DFT results

## crystalline Cu3Ni/ZrO2 gate stack, interfacial oxygen 2 nm⁻²
r2SCAN with HSE06 band edges results
remark: a learned potential made the glass; doubtful
hole injection barrier: 2.842 eV

## largely disordered AlIr/HfO2 gate stack, interfacial oxygen 7 nm⁻²
r2SCAN with HSE06 band edges results
remark: a learned potential made the glass; doubtful
hole injection barrier: 3.356 eV

## largely disordered CrZr on amorphous HfO2 with 4.5 O/nm² between them
r2SCAN with HSE06 band edges results
remark: a learned potential made the glass; doubtful
hole injection barrier: 4.382 eV

## Os3Mg on amorphous ZrO2
r2SCAN with HSE06 band edges results
remark: a learned potential made the glass; doubtful
hole injection barrier: 4.14 eV

## amorphous B0.7Sr0.3O1.35 on GaN
r2SCAN with hybrid band edges results
remark: a learned potential made the glass
VBM of GaN relative to B0.7Sr0.3O1.35: 1.761 eV

## crystalline Nb3VC4/Al2O3 gate stack, interfacial oxygen 4.5 nm⁻²
r2SCAN with HSE06 band edges results
remark: a learned potential made the glass; doubtful
hole injection barrier: 4.235 eV

## largely disordered AlZn/Al2O3 gate stack, interfacial oxygen 4.5 nm⁻²
r2SCAN with HSE06 band edges results
remark: a learned potential made the glass; doubtful
hole injection barrier: 4.654 eV

## largely disordered BaRu/ZrO2 gate stack, interfacial oxygen 7 nm⁻²
r2SCAN with HSE06 band edges results
remark: a learned potential made the glass; doubtful
hole injection barrier: 4.31 eV